Simulation summary

| Crystal | Symmetry | Method | Remark | Net magnetic moment per formula unit [μB] |
|---|---|---|---|---|
| La4NdRu4As2P2O6 | I4/mmm | r2SCAN | 4f moments left out | 0.00 |